DFT results

According to r²SCAN+rVV10, BaPbCdBr6 (P-31c) has a volume of the conventional unit cell (Z = 2) of 650.2 Å³. According to CHGNet 0.3.0 (machine-learned potential), MoTiZnO6 (Cm) has a volume of the conventional unit cell of 220.4 Å³ and a number of formula units Z of 2. According to r2SCAN meta-GGA, TiZr2HfSi6Se2 (Pmma) has a volume of the conventional unit cell (24 atoms) of 408.7 Å³ and a volume per atom of 17.03 Å³. At the HSE06 hybrid DFT level, AlSiP (P3m1) shows a volume of the conventional unit cell (6 atoms) of 122.9 Å³ and a volume per atom of 20.49 Å³. According to r²SCAN-L, ScAg2Al3 (P6/mmm) has a volume of the conventional unit cell (Z = 1) of 107.1 Å³ and a volume per atom of 17.85 Å³. According to HSE12s, AlPt (Pmmn) has a volume of the conventional unit cell of 58.95 Å³, a number of formula units Z of 2 and a volume per atom of 14.74 Å³. At the DFT (PBEsol) level, delafossite PdCoO2 (R-3m) shows a volume of the conventional unit cell (hexagonal axes) of 120.9 Å³ and a number of formula units Z of 3. According to EAM (force field), Ag3Ti4 (I4/mmm) has a volume of the conventional unit cell (14 atoms) of 249.0 Å³. At the r2SCAN meta-GGA level, zuktamrurite (FeP2) shows a volume of the conventional unit cell of 75.42 Å³ and a number of formula units Z of 2. At the r2SCAN meta-GGA level, Ir2Al3 (Immm) shows a volume of the conventional unit cell (10 atoms) of 138.2 Å³. According to PET-OMat-S (machine-learned potential), γ′-AlNi3 (Pm-3m) has a volume of the conventional unit cell of 44.92 Å³ and a number of atoms in the cell of 4. At the r2SCAN meta-GGA level, KNO (C2/m) shows a volume of the conventional unit cell of 187.3 Å³ and a number of atoms in the cell of 12.